Simulation summary

NbW4Mo (space group Cmm2)
functional: DFT (r2SCAN)
cell volume: 193.7 Å³
number of formula units Z: 2
volume per atom: 16.15 Å³

AgMn2BS4 (space group Pmn21)
functional: DFT (r2SCAN)
conventional cell volume (Z = 2): 301.0 Å³

tetragonal CoGa3 (space group P4_2/mnm, no. 136)
functional: PET-OMat-S (machine-learned potential)
unit cell volume: 255.5 Å³
number of atoms in the cell: 16

α-Ge3N4
functional: r2SCAN+D3(BJ)
unit-cell volume (28 atoms): 344.5 Å³

orthorhombic Hf3Al5 (space group Pmmm, no. 47)
functional: SevenNet-l3i5 (machine-learned potential)
unit cell volume: 145.1 Å³
number of formula units Z: 1

La3Cu2B2N3 (space group I4/mmm)
functional: DFT (r2SCAN)
cell volume: 292.4 Å³
number of formula units Z: 2

orthorhombic Na2AgCl3 (space group Immm, no. 71)
functional: hybrid DFT (HSE06)
unit cell volume (Z = 2): 268.4 Å³

rhombohedral Be4TeSe3 (space group R3m, no. 160)
functional: vdW-DF-cx
volume of the conventional unit cell (hexagonal axes): 443.5 Å³
number of formula units Z: 3

triclinic KCaI2Br (space group P1, no. 1)
functional: MS-PBEl
unit cell volume: 457.9 Å³
number of formula units Z: 2

Sr2ThAg2S5 (space group C2/m)
functional: rev-vdW-DF2
volume of the conventional unit cell (20 atoms): 477.4 Å³

rock-salt SrTe (space group Fm-3m)
functional: DFT-LDA
unit-cell volume (Z = 4): 277.9 Å³

cubic V2MoFe (space group Fm-3m, no. 225)
functional: hybrid DFT (HSE06)
unit cell volume (Z = 4): 203.4 Å³
volume per atom: 12.71 Å³

monoclinic Sr2CaSn3O9 (space group Pm, no. 6)
functional: DFT (r2SCAN)
cell volume V: 779.1 Å³
number of formula units Z: 4

triclinic SnGeSi (space group P-1, no. 2)
functional: DFT (PBEsol)
unit cell volume: 151.5 Å³
number of atoms in the cell: 6

orthorhombic Pb3HfZr2O9 (space group Cmmm, no. 65)
functional: DFT (PBE)
unit cell volume: 435.4 Å³
number of formula units Z: 2
volume per atom: 14.51 Å³

Sr2K2NiO2S2 (space group I4/mmm)
functional: HISS
cell volume V (Z = 2): 356.4 Å³

orthorhombic CaPt2In (space group Cmc2_1, no. 36)
functional: DFT (r2SCAN)
unit cell volume (Z = 4): 325.1 Å³
volume per atom: 20.32 Å³

rhombohedral RbLiFBr (space group R3m, no. 160)
functional: DFT (PBEsol)
volume of the unit cell (hexagonal axes): 264.0 Å³
number of formula units Z: 3
volume per atom: 22.00 Å³

orthorhombic TlSnTeBr (space group Pmm2, no. 25)
functional: DFT (r2SCAN)
unit cell volume (4 atoms): 145.2 Å³
volume per atom: 36.30 Å³

α-Li2IrO3
functional: DFT (PBEsol)
unit cell volume (24 atoms): 213.9 Å³

Y2ScCu (space group Imm2)
functional: DFT (r2SCAN)
cell volume V (Z = 2): 199.2 Å³
volume per atom: 24.90 Å³

LaY3Al4O12 (space group Im-3m)
functional: DFT (PBEsol)
unit cell volume (Z = 2): 404.1 Å³

tetragonal Cu2MoRu (space group P4/mmm, no. 123)
functional: DFT-LDA
unit cell volume: 50.39 Å³
number of atoms in the cell: 4

hexagonal YIr3Si2 (space group P6/mmm, no. 191)
functional: DFT (r2SCAN)
unit-cell volume: 96.72 Å³
number of atoms in the cell: 6
volume per atom: 16.12 Å³